Q: What does MACE-MPA-0 (machine-learned potential) give for rhombohedral Pb$_{4}$S$_{3}$Se (space group R$\bar{3}$m)?
A: The cell volume V (hexagonal axes) is 671.8 Å³ and the number of atoms in the cell is 24.

Task: estimate the PBE+U result for cubic Cd$_{2}$Fe$_{2}$OF$_{6}$ (space group Fd$\bar{3}$m).
Answer: cell volume V (88 atoms) 1179 Å³ and volume per atom 13.40 Å³

Task: estimate the r²SCAN result for monoclinic SrLa$_{2}$C$_{6}$ (space group P2$_{1}$/c).
Answer: cell volume V 306.2 Å³, number of formula units Z 2 and volume per atom 17.01 Å³

Q: What does vdW-DF-C09 give for monoclinic Hf$_{3}$TaSe$_{6}$Te$_{2}$ (space group P2/m)?
A: The cell volume V (12 atoms) is 297.5 Å³.